Simulation summary

Calculations on B₃CN₂Rb₂Sr (C2) with PBEsol yield a unit-cell volume (Z = 2) of 464.4 Å³.

With PBEsol, we obtain for Ba₂CaMgN₈ (C2) a unit-cell volume of 372.1 Å³ and a number of formula units Z of 2.

Calculations on ilmenite-type GeMgO₃ (R-3) with TM yield a unit-cell volume (hexagonal axes) of 293.1 Å³ and a number of formula units Z of 6.

With r2SCAN, we obtain for O₂Pr₂Zr (I4/mmm) (remark: doubtful: it relaxed to a cell whose proportions differ from the given one's by over 8%) a unit-cell volume of 243.3 Å³ and a number of atoms in the cell of 10.

Calculations on CaMgO₆Ti₂ (R3) with r2SCAN yield a unit-cell volume (hexagonal axes) of 332.1 Å³, a number of formula units Z of 3 and a volume per atom of 11.07 Å³.

Calculations on chalcopyrite GeP₂Zn with r2SCAN yield a unit-cell volume (Z = 4) of 318.3 Å³.

With r2SCAN, we obtain for N₃Sc₂Ti (Immm) a unit-cell volume (12 atoms) of 127.5 Å³.

Calculations on NiSi₂ (Fm-3m) with PBEsol yield a unit-cell volume of 156.5 Å³, a number of atoms in the cell of 12 and a volume per atom of 13.04 Å³.

With PBEsol, we obtain for BiCeOS₂ (P4/nmm) a unit-cell volume of 209.9 Å³, a number of atoms in the cell of 10 and a volume per atom of 20.99 Å³.

With PBEsol, we obtain for B1 SSc a unit-cell volume of 136.2 Å³ and a number of formula units Z of 4.

With SevenNet-l3i5 (machine-learned potential), we obtain for FeNi5 (P4/mmm) a unit-cell volume (6 atoms) of 66.29 Å³ and a volume per atom of 11.05 Å³.

Calculations on NbW3SSe7 (P3m1) with r2SCAN+D3(BJ) yield a unit-cell volume of 246.2 Å³ and a number of formula units Z of 1.

Calculations on AgIrLa₂ (R-3m) with PBEsol yield a unit-cell volume (hexagonal axes) of 332.2 Å³ and a number of formula units Z of 3.

Calculations on CaCu₂Si (P6₃/mmc) with r2SCAN+SOC yield a unit-cell volume of 141.9 Å³ and a number of formula units Z of 2.

With PET-OMat-S (machine-learned potential), we obtain for BiCsHgNa (R3m) a unit-cell volume (hexagonal axes, Z = 3) of 550.7 Å³.

With PBEsol, we obtain for CeMgP₂Pt₂ (P-3m1) a unit-cell volume of 105.7 Å³ and a number of atoms in the cell of 6.

With r2SCAN+rVV10, we obtain for Au₃Pt₂ (R-3m) a unit-cell volume (hexagonal axes, Z = 3) of 245.3 Å³.

With r2SCAN, we obtain for ordered Ge₁.₅Si₁.₅C (Cm) a unit-cell volume (16 atoms) of 247.8 Å³ and a volume per atom of 15.49 Å³.

With PET-OMat-S (machine-learned potential), we obtain for Al₄B₇GaN₁₂ (P3m1) a unit-cell volume of 191.1 Å³ and a number of formula units Z of 1.

Calculations on Ti8Nb2CrSb5 (I422) with r2SCAN yield a unit-cell volume of 587.2 Å³ and a number of atoms in the cell of 32.

With r2SCAN, we obtain for Lu₂O₆Sr₃ (R-3c) a unit-cell volume (hexagonal axes, Z = 6) of 1015 Å³.

Calculations on Re₂V₂W (R-3m) with r2SCAN+rVV10 yield a unit-cell volume (hexagonal axes) of 212.5 Å³ and a number of atoms in the cell of 15.

With PBEsol, we obtain for As₆Ga₅In₂P (R3m) a unit-cell volume (hexagonal axes, Z = 3) of 1001 Å³ and a volume per atom of 23.84 Å³.

Calculations on RuBi2 (Fm-3m) with SCAN yield a unit-cell volume of 289.8 Å³ and a number of formula units Z of 4.